gadolinium pyrogermanate in P1, no. 1; r²SCAN (remark: the magnetic order is undecided); magnetic moment 0.00 μB per formula unit
BiPdCo2 in P3, no. 143; r2SCAN+rVV10 (remark: the magnetic order is undecided); total magnetic moment 3.61 μB per formula unit
PtNiCo4 in Pmmm, no. 47; r²SCAN; net moment 8.77 μB/formula unit
CrNa3Cl6 in P-31c, no. 163; r2SCAN+U; net moment 3.0 μB/formula unit
neodymium cuprate in I4/mmm, no. 139; PBEsol+SOC (remark: other calculations of this phase find no net moment); total magnetic moment 5.53 μB per formula unit
Cd3Se2S in Cc, no. 9; r2SCAN+rVV10; total spin moment 0.00 μB/formula unit
TmHgPb in P-62m; r²SCAN (remark: 4f moments left out); net magnetic moment 0.00 μB per formula unit
NiMnLiSi in P4/nmm, no. 129; r²SCAN; magnetic moment per formula unit 0.00 μB
Cs2HfI6 in Fm-3m; GGA-PBE; magnetic moment per formula unit 0.00 μB
LiNaS in P4/nmm, no. 129; r²SCAN; net magnetic moment 0.00 μB per formula unit
Cs4Mo4NS8O31 in P1, no. 1; r2SCAN+U (remark: the magnetic order is undecided); total spin moment 11.00 μB per formula unit
Co4Ga3Ge in R3; r²SCAN; magnetic moment 3.21 μB per formula unit
La4AuSbO4 in Cmmm; GGA-PBE; magnetic moment per formula unit 0.00 μB
HgBeF4 in I41/amd; r2SCAN+rVV10; magnetic moment 0.00 μB/formula unit
CZTS in I-4, no. 82; HSE; magnetic moment 0.00 μB/formula unit
Cu2Mg Laves phase; r²SCAN; total magnetic moment 0.00 μB/formula unit
C15 Rh2La; r2SCAN+rVV10; magnetic moment 0.00 μB/formula unit
Tl2PuSbSe4 in P2/m; r2SCAN+rVV10; total spin moment 0.00 μB per formula unit
PbFCl-type NdSF; HSE (remark: other calculations of this phase find no net moment); magnetic moment 3.0 μB per formula unit
Ac2Hf2O7 in Fd-3m; r²SCAN; magnetic moment per formula unit 0.00 μB
ThLa4P3S2 in I4/mmm, no. 139; GGA-PBEsol; magnetic moment 0.00 μB per formula unit
CaTl4O3 in Cc, no. 9; r²SCAN; total magnetic moment 0.00 μB/formula unit
Pt3S2 in R32, no. 155; r2SCAN+rVV10; magnetic moment 0.00 μB/formula unit
FeCo in P21/m, no. 11; GGA-PBE; magnetic moment 4.27 μB per formula unit